Calculated properties

At the r2SCAN+rVV10 with HSE06 band edges level, BaSnO3(110) covered by Sr2GeSe4(010) shows a valence band step from the substrate to the film of 2.56 eV and a conduction band step from the substrate to the film of 2.60 eV.
At the PET-MAD-S 1.6+D3(BJ) (machine-learned potential) level, a sheet of AsP5 [Cm] (2 layers) shows a cleavage energy of 0.42 J/m^2.
At the r2SCAN level, the P2S8Zn3 (100) surface [P-4n2] (terminated by half a plane of P2S4, with 2 S beneath, from the bulk band edges) shows a CBM depth below vacuum of 3.79 eV.
According to r2SCAN, BaAg2 [I41/amd] has a bare conduction-electron plasma energy E_p of 3.59 eV, a lowest bare plasma energy over all polarisations of 3.09 eV, a lowest plasmon energy ħω_pl of 7.22 eV, a Q_LSP (−ε′/ε″) at 633 nm of 0.66, a percentage of solar radiation absorbed by an opaque slab of 39 % and a light transmittance τ_v of a 10 nm layer of 42 %.
At the r2SCAN level, AlBaGe2Mg [I-4m2] shows a spectral reflectance R(λ) at 450 nm of 54 %, a spectral reflectance R(λ) at 550 nm of 49 %, a spectral reflectance R(λ) at 633 nm of 45 % and a spectral reflectance R(λ) at 650 nm of 44 %.
At the PBEsol level, MoTi2 [Fmmm] shows an atomic volume of 16.0 A^3/atom.
At the r2SCAN+U level, the In2Ni2O7 (331) surface [Fd-3m] (non-spin-polarized) (remark: may be polar) shows a specific surface energy of 1.70 J/m^2.
At the r2SCAN level, CoRh2Zn [Fm-3m] shows an unscreened plasma frequency of 5.10 eV, a Fermi velocity v_F (rms) of 3.98 ×10⁵ m/s, a ρ_0λ product of 10.6 ×10⁻¹⁶ Ω m² and a degree of spin polarization of the current of 50 %.
At the r2SCAN level, CaCu3Si2 [C2/m] shows a Ca-3d N(E_F) per eV per Ca atom of 0.40, a Cu-3d N(E_F) per eV per Cu atom of 0.16 and a Si-3p N(E_F) per eV per Si atom of 0.61.
At the r2SCAN level, AuInO2 [P63/mmc] shows an electron effective mass m_n* (density of states) of 0.41 m0, a 300 K effective density of conduction-band states N_C of 6.5e+18 per cm³, a spacing of the two lowest CBs of 0.85 eV, an effective mass of holes of 0.78 m0, a density of states effective mass of holes of 4.3 m0 and an effective density of states at the valence band edge at room temperature of 2.2e+20 per cm³.
At the HSE06 level, Li2Ni3TeO8 [C2/m] shows a max. abs. magnetic moment per Ni atom (within atomic spheres) of 1.69 μB and a max. abs. magnetic moment per O atom (within atomic spheres) of 0.13 μB.
According to r2SCAN+rVV10 with HSE06 band edges, a film of CuTe(001) on Ca3VN3(010), coincidence cell 2 (remark: this method failed a lab check: a barrier's change between two metals on one substrate) has a Schottky barrier Φ_n of 1.41 eV and a Schottky barrier Φ_p of 0.495 eV.
According to r2SCAN, CoLu3 [Pnma] has an elastic stiffness constant C44 of 13.9 GPa, an elastic stiffness constant C55 of 35.8 GPa and an elastic stiffness constant C66 of 35.6 GPa.
At the r2SCAN level, AcFeN5Th2 [I4/mcm] shows a density of states at the Fermi level of 0.22 per eV per atom.
At the HSE06 with spin–orbit coupling level, free holes in Cl2Tl [I41/a] (remark: The holes are so heavy that they may hop rather than move in bands, which the calculation assumes) shows a thermoelectric power at 600 K and a carrier density of 1e+18 cm⁻³ of 788 μV K⁻¹, a thermoelectric power at 600 K and a carrier density of 1e+19 cm⁻³ of 590 μV K⁻¹, a thermoelectric power at 600 K and a carrier density of 1e+20 cm⁻³ of 391 μV K⁻¹ and a thermoelectric power at 600 K and a carrier density of 1e+21 cm⁻³ of 193 μV K⁻¹.
At the r2SCAN level, SiB4CP4 [R3m] shows a bulk elastic modulus of 177 GPa.
At the r2SCAN shifted to the HSE06 gap level, Fr3La(PO4)2 [P-3m1] shows a refractive index perpendicular to the c axis at 589 nm of 1.74 and an index of refraction along c at a wavelength of 589 nm of 1.72.
At the r2SCAN+U level, Li3Mn2O5 [P-1] shows a net magnetization of 0.00 μ_B/atom.
According to r2SCAN, CNbTi2 [C2/m] has an RMS atomic displacement (Ti, a axis, 298 K) of 0.064 Å, a u_rms(Ti) along b at 298 K of 0.064 Å, a square root of the c-axis mean-square displacement (MSD) of Ti at 298 K of 0.071 Å, an RMS atomic displacement (Nb, a axis, 298 K) of 0.124 Å, a u_rms(Nb) along b at 298 K of 0.094 Å and a square root of the c-axis mean-square displacement (MSD) of Nb at 298 K of 0.075 Å.
At the HSE06 level, EuMoN2O [P1] shows a computed energy band gap of 0.00 eV.
According to HSE06, CsH2KO2 [P21] has a computed energy band gap of 5.47 eV.
According to r2SCAN+rVV10, BiGeS3Tl [P21/m] has a m_h* along b of 0.27 m0, a hole effective mass m_h* at 15° to the [10−1] axis of 1.1 m0 and a hole effective mass m_h* at 14° to the [101] axis of 2.4 m0.
According to r2SCAN, IInMgO6 [P-31c] has an energy above the ground-state hull of 23 meV/atom, a cohesive energy (E_coh) of 3.81 eV atom⁻¹, a crystallographic density D_x of 5.65 g/cm³ and an E_form (SOC) of -1.311 eV atom⁻¹.
According to r2SCAN+rVV10, Te8TiZr4 [C2/m] has a mean Bader basin volume V_Bader of Zr of 15.4 Å^3, a mean Bader basin volume V_Bader of Ti of 12.0 Å^3 and a mean Bader basin volume V_Bader of Te of 36.7 Å^3.